Computed values

CoRhSb₂ (cobalt rhodium antimonide) (Pmma, no. 51) was studied in r2SCAN (remark: The state that began with all its spins parallel has lost its moments, and lies 22 meV per spin above this order in r2SCAN, which is far less than parallel spins do in the model. So its spins don't follow the model, and none of these values can be relied on), where its average on-site plus induced spin moment μs per Co equals 0.77 μ_B.

Rb₃K₃CrI₈ (rubidium potassium chromium iodide) (C2/m, no. 12) was studied in r2SCAN+U+rVV10, where its average on-site plus induced spin moment μs per Cr equals 4 μ_B.

Within r2SCAN+U, Ca3ZnCoO6 (C2/c) is found to have an average on-site plus induced spin moment μs per Co of 1 μ_B.

SrMoAsO₆ (P312, no. 149) was studied in r2SCAN+U, where its average on-site plus induced spin moment μs per Mo equals 1 μ_B.

Within r2SCAN, BiPdTeO₆ (P3̄1c, no. 163) is found to have an average on-site plus induced spin moment μs per Pd of 1 μ_B.

Within r2SCAN+U, BaCrF₄ (barium chromium fluoride) (C2/m, no. 12) is found to have an average on-site plus induced spin moment μs per Cr of 4 μ_B.

Within r2SCAN, the V-Rh-Ir compound V₂RhIr (Amm2, no. 38) (remark: The state that began with all its spins parallel has lost its moments, and lies 1.6 meV per spin above this order in r2SCAN, which is far less than parallel spins do in the model. So its spins don't follow the model, and none of these values can be relied on) is found to have an average on-site plus induced spin moment μs per V of 0.30 μ_B.

the Fe-Co-Ga-Al compound FeCoGaAl (Pmmm, no. 47) was studied in r2SCAN, where its average on-site plus induced spin moment μs per Fe equals 1.64 μ_B and its average on-site plus induced spin moment μs per Co equals 0.85 μ_B.

AlCrO₃ (aluminum chromium oxide) (R3̄, no. 148) was studied in r2SCAN, where its average on-site plus induced spin moment μs per Cr equals 2.9 μ_B.

CsPb₂TiCl₈ (cesium lead titanium chloride) (P1̄, no. 2) was studied in r2SCAN+U+rVV10, where its average on-site plus induced spin moment μs per Ti equals 1 μ_B.

the Sc-Co-Sn compound Sc₆CoSn₂ (P6̄2m, no. 189) was studied in r2SCAN, where its average on-site plus induced spin moment μs per Co equals 2.88 μ_B.

the V-Pd compound VPd₂ (Immm, no. 71) was studied in r2SCAN, where its average on-site plus induced spin moment μs per V equals 1.61 μ_B.

Within r2SCAN, CuAuO₂ (copper gold oxide) (C2/m, no. 12) is found to have an average on-site plus induced spin moment μs per Cu of 0.30 μ_B.

NiGa₂SnO₆ (nickel gallium tin oxide) (R3, no. 146) was studied in r2SCAN+U, where its average on-site plus induced spin moment μs per Ni equals 2 μ_B.

Within r2SCAN, Y₆IrCl₁₀ (yttrium iridium chloride) (P1̄, no. 2) is found to have an average on-site plus induced spin moment μs per Ir of 0.04 μ_B.

Within r2SCAN+U, FrEu₂Cr₂F₁₁ (francium europium chromium fluoride) (I4/mmm, no. 139) is found to have an average on-site plus induced spin moment μs per Eu of 6.99 μ_B and an average on-site plus induced spin moment μs per Cr of 2.99 μ_B.